DFT results

Formula, Space group, Theory, Result
orthorhombic Pd₃Au₂Zn, "Cmmm, no. 65", r²SCAN, states at Fermi level with spin-orbit coupling 0.29 per eV per atom
orthorhombic Nb₁₂IrGa₃, "Pmmm, no. 47", r²SCAN, states at Fermi level with spin-orbit coupling 0.97 per eV per atom
tetragonal Ba₂Pt₄In₃Bi, "P4̄m2, no. 115", r²SCAN, states at Fermi level with spin-orbit coupling 0.40 per eV per atom
hexagonal Laves phase TmOs₂, -, r²SCAN, states at Fermi level with spin-orbit coupling 0.96 per eV per atom
tetragonal TaPt₉Ga₂, "P4/mmm, no. 123", r²SCAN, states at Fermi level with spin-orbit coupling 0.39 per eV per atom
Sc4Ni2PtCu, R-3m, r²SCAN, states at Fermi level with spin-orbit coupling 0.55 per eV per atom; cohesive energy with spin-orbit coupling 4.92 eV/atom
tetragonal Ba₂SrCaAu, "P4/mmm, no. 123", r²SCAN, states at Fermi level with spin-orbit coupling 0.75 per eV per atom
cubic SrBi₄Cu₃O₁₂, "Im3̄, no. 204", r²SCAN, states at Fermi level with spin-orbit coupling 0.10 per eV per atom